| compound | space group | case | functional | remark | result |
|---|---|---|---|---|---|
| FrKCl2 | R-3m | (11-20) surface, 9.3 Å film | DFT-r2SCAN | - | CBM depth below vacuum 1.09 eV |
| CuKTeS3 | Cmcm | - | DFT-r2SCAN | - | closest Cu–S contact distance 2.33 Å; closest Te–S contact distance 2.68 Å; closest K–S contact distance 3.19 Å |
| CuPdO2 | Pmna | - | DFT-r2SCAN | - | maximum phonon wavenumber 635 cm-1; highest zone-centre LO frequency 633 cm-1; mean phonon frequency 348 cm-1; Debye temperature from the first moment of the phonon density of states 667 K; width of the largest phonon bandgap 14 cm-1; zero-point vibrational energy (ZPVE) 64.7 meV atom⁻¹ |
| BeMgS2 | I-42d | - | DFT-r2SCAN | - | a-axis lattice thermal conductivity at 300 K (r2SCAN, phonon BTE) 25.51 W m⁻¹ K⁻¹; b-axis lattice thermal conductivity at 300 K from the Boltzmann transport equation with r2SCAN 25.51 W m⁻¹ K⁻¹; κL,c(300 K) from DFT (r2SCAN) + phonon BTE 21.43 W m⁻¹ K⁻¹; phonon mean free path at 50% cumulative lattice thermal conductivity at 300 K (BTE, r2SCAN) 93.7 nm; directionally averaged lattice thermal conductivity κl at 300 K for a monoisotopic composition (Peierls–Boltzmann equation, r2SCAN) 25.02 W m⁻¹ K⁻¹; τ_4ph⁻¹/τ_tot⁻¹ for heat-carrying modes (r2SCAN-BTE, T = 300 K) 5.6 % |
| CaBiIn2O6 | R3 | - | r2SCAN shifted to the HSE06 gap | - | n∞ 2.35; high-frequency dielectric constant ε∞ 5.51; 589 nm refractive index 2.28; optical birefringence (λ → ∞) 0.057; Δn at 589 nm 0.444; E_onset (direct absorption, α = 1/μm) 1.22 eV |
| NbZrFeO6 | P42nm | - | r2SCAN+U | - | mass per unit volume 5.29 g/cm^3; ΔE vs. competing phases 51 meV atom⁻¹ |
| NbRhLi4O6 | C2 | - | r2SCAN shifted to the HSE06 gap | - | E_onset (direct absorption, α = 1/μm) 4.04 eV; calculated E_onset − Eg 0.18 eV; E_onset (direct absorption, α = 10/μm) 4.10 eV; absorption coefficient at 589 nm from direct transitions 0.00 per μm; ideal solar cell efficiency for a 0.5 μm thick absorber with direct absorption only 0.0 % |
| Mo3WV2 | Cmmm | - | DFT-r2SCAN | - | G-modulus 106 GPa; elastic modulus 279 GPa; Poisson's ratio 0.32; mass per unit volume 10.7 g/cm^3; bulk modulus of elasticity 257 GPa; AU 0.41 |
| PuPb2TlCl8 | P2/m | - | r2SCAN+U | - | avg. Bader charge (Tl) 0.77 e; avg. Bader charge (Pb) 1.37 e; avg. Bader charge (Pu) 2.08 e; avg. Bader charge (Cl) -0.70 e |
| monoclinic Al2O3(100) with a tetragonal MgF2(100) overlayer | - | - | r2SCAN+rVV10 with HSE06 band edges | - | valence band offset (MgF2 relative to Al2O3) -2.79 eV; conduction band offset (MgF2 relative to Al2O3) 0.20 eV |
| Ge3AsP2 | C2/m | - | GW (G0W0@r2SCAN) | - | calculated bandgap 1.23 eV |
| trigonal BaMg2As2(0001)/rhombohedral RbTmO2(0001) stack | - | - | r2SCAN+rVV10 | - | work of separation per unit area 0.17 J/m²; shortest interatomic distance across the interface 3.61 Å; interface dipole barrier 1.16 eV |
| tolovkite (IrSbS) | P213 | - | PBEsol, with HSE06's band energies | - | percentage of hole resistivity due to acoustic phonon scattering (rounded to the nearest 5%) 5 %; momentum relaxation time τm for holes 55 fs; μh (best axis, full matrix elements) 210 cm² V⁻¹ s⁻¹; magnitude of the Seebeck coefficient at a hole concentration of 10¹⁸ cm⁻³ in that model 490 μV/K; density of states effective mass m*d of holes from HSE06 bands 1.49 m0; weighted hole mobility μ(m*_DOS/me)^(3/2) 380 cm² V⁻¹ s⁻¹ |
| TlBa3Br | P21/m | at T = 300 K | r2SCAN+rVV10 | metallic, and in good metals electrons carry most of the heat; the lattice part leaves out scattering by electrons, so may be too high | κL ∥ a (within one 100 nm grain) 0.41 W m⁻¹ K⁻¹; phonon thermal conductivity in the b direction inside one 100 nm grain 0.53 W m⁻¹ K⁻¹; κL ∥ c (within one 100 nm grain) 0.38 W m⁻¹ K⁻¹ |
| ScAg2Cs3F9 | P-3m1 | - | DFT-r2SCAN | - | TC 135 K; mean-field ordering temperature 357 K; Weiss temperature θW 357 K; spin wave (SW) bandwidth WSW 825 meV |
| Zn12Pd3Ni | P4/mmm | - | DFT-r2SCAN | - | average QTAIM atomic volume of Ni 13.1 Å³; average QTAIM atomic volume of Pd 17.5 Å³; average QTAIM atomic volume of Zn 12.6 Å³ |
| Mn2Pd4GaSb | P4/mmm | - | DFT-r2SCAN | - | average volume per atom 15.6 Å³ per atom |
| Sr2NaRbBr6 | R3 | - | r2SCAN+rVV10 shifted to the HSE06 gap | - | n∞ 1.67; high-frequency dielectric constant ε∞ 2.79; 589 nm refractive index 1.70; optical birefringence (λ → ∞) 0.007; Δn at 589 nm 0.007; νd 36 |
| RhCrCuSe4 | Imma | - | DFT-r2SCAN | - | calculated bandgap 0.00 eV |
| B5N2P2As | I-4m2 | - | DFT-PBEsol | - | average volume per atom 9.5 Å³ per atom |
| CaZnNiF6 | P42nm | - | r2SCAN+U | - | E above hull 45 meV atom⁻¹; mass per unit volume 4.04 g/cm^3 |
| stannite CdCu2GeS4 | - | at T = 300 K | DFT-r2SCAN | - | median phonon mean free path for heat conduction 110 nm; median group speed of heat-conducting phonon modes 2.4 km s⁻¹; median lifetime of heat-carrying phonons 42 ps |
| ScSbS3 | Pnma | - | DD-r2SCANH with spin-orbit coupling | - | DD-r2SCANH minimum direct gap minus fundamental gap 0.08 eV |
| CoLaC(010) slab | P21/c | 6.2 Å thick film | DFT-r2SCAN | - | surface energy σ 1.34 J/m² |
| Al3GaN3As | Pm | - | r2SCAN+D4 | - | density of states within about 0.2 eV of the Fermi energy 0.043 states/eV per atom |
| Sn2Ir | Fm-3m | 119Sn Mössbauer spectrum | DFT-r2SCAN | - | Sn isomer shift relative to CaSnO3 or SnO2 1.73 mm/s; Sn Mössbauer ΔEQ 0.00 mm/s |
| AgIn(SO4)2 | C2/m | C on O's site, site 4i at 0.25 0 0.44, in the growth that favours it most | r2SCAN with HSE06 band edges | - | E_form (EF at midgap) 5.92 eV |
| Al3AgAs2Te2 | P-4m2 | As_Te, defect formation energy minimized over growth conditions | r2SCAN+rVV10 with HSE06 band edges | - | formation energy E_f of the defect with charge +1 for a Fermi level at the top of the valence band 0.75 eV; formation energy E_f of the defect with charge 0 for a Fermi level at the top of the valence band 0.27 eV; formation energy E_f of the defect with charge -1 for a Fermi level at the top of the valence band 1.13 eV |
| Ga2AuRh4Fe | P4/mmm | (001) plane strained biaxially by +3% | DFT (LDA) | - | total magnetic moment per atom 0.54 Bohr magnetons per atom |
| RhCdLa2O6 | P21/c | - | DFT-r2SCAN | - | total magnetic moment per atom 0.10 Bohr magnetons per atom |
| cristobalite-type PNO | I212121 | uniaxial strain ε = -0.8% along [100] | PBEsol+D3(BJ) | - | average volume per atom 12.1 Å³ per atom |
| non-crystalline GaGeSe (atomic ratio Ga:Ge:Se = 16:45:39) | - | - | r2SCAN+rVV10 | a learned potential made the glass | dens. 4.96 g/cm^3 |